Calculated properties

According to r²SCAN, Ag₇SiF₁₂ [R3̄] has a mean Bader atomic volume of silver of 18.3 Å^3, a mean Bader atomic volume of silicon of 2.3 Å^3 and a mean Bader atomic volume of fluorine of 13.3 Å^3.
At the r2SCAN+rVV10 level, Ce₂Pb₃Bi₃ [Pmmm] shows a mean Bader atomic volume of cerium of 23.4 Å^3, a mean Bader atomic volume of lead of 30.3 Å^3 and a mean Bader atomic volume of bismuth of 33.5 Å^3.
At the r²SCAN level, Pt8In2Sb [P4/mmm] shows a mean Bader atomic volume of platinum of 18.2 Å^3, a mean Bader atomic volume of indium of 12.8 Å^3 and a mean Bader atomic volume of antimony of 16.4 Å^3.
At the r²SCAN level, Y₂MgInC [P4/mmm] shows a mean Bader atomic volume of yttrium of 16.9 Å^3, a mean Bader atomic volume of magnesium of 7.1 Å^3, a mean Bader atomic volume of indium of 44.6 Å^3 and a mean Bader atomic volume of carbon of 23.1 Å^3.
According to r2SCAN+rVV10, C₂H₆CdCl₂N₁₀ [P2₁/c] has a mean Bader atomic volume of cadmium of 15.3 Å^3, a mean Bader atomic volume of carbon of 4.8 Å^3, a mean Bader atomic volume of nitrogen of 13.4 Å^3, a mean Bader atomic volume of hydrogen of 2.8 Å^3 and a mean Bader atomic volume of chlorine of 30.7 Å^3.
According to r2SCAN+rVV10, ordered Rb₀.₅Na₀.₅GaCl₄ [R3̄] has a mean Bader atomic volume of rubidium of 28.9 Å^3, a mean Bader atomic volume of sodium of 9.3 Å^3, a mean Bader atomic volume of gallium of 10.9 Å^3 and a mean Bader atomic volume of chlorine of 32.3 Å^3.
At the r²SCAN level, CaScInGa [P4mm] shows a mean Bader atomic volume of calcium of 14.9 Å^3, a mean Bader atomic volume of scandium of 13.1 Å^3, a mean Bader atomic volume of indium of 34.3 Å^3 and a mean Bader atomic volume of gallium of 30.2 Å^3.
According to r2SCAN+rVV10, C₁₁H₁₅NO₂ [P2₁] has a mean Bader atomic volume of carbon of 9.0 Å^3, a mean Bader atomic volume of hydrogen of 5.9 Å^3, a mean Bader atomic volume of oxygen of 15.6 Å^3 and a mean Bader atomic volume of nitrogen of 14.3 Å^3.